| Compound | Symmetry | Theory | Result |
|---|---|---|---|
| Cl2 O6 S2 Zn1 | P-3 | HSE06 | calculated layer band gap 6.20 eV |
| MgCo2Mn4O12 | C2 | r2SCAN+U+rVV10 | calculated layer band gap 2.35 eV; calculated layer least direct gap within one spin 2.51 eV |
| PbC₁₂N₄H₁₀Cl₂ | P-1 | r2SCAN+rVV10 | calculated layer band gap 1.04 eV; calculated layer least direct gap 1.15 eV; calculated layer band gap with spin-orbit coupling 1.02 eV |
| Br4 C6 Na1 O2 | P2₁/c | HSE06 | calculated layer band gap 1.35 eV |
| In1 S1 | R3m | HSE06 | calculated layer band gap 2.76 eV |
| Br1 Li1 Se1 Sr1 | R-3m | HSE06 | calculated layer band gap 4.39 eV |
| Pb2Pt3O8 | C2/m | HSE06 | calculated layer band gap 3.23 eV |
| P2 Sn2 Sr1 | P-3m1 | HSE06 | calculated layer band gap 1.70 eV |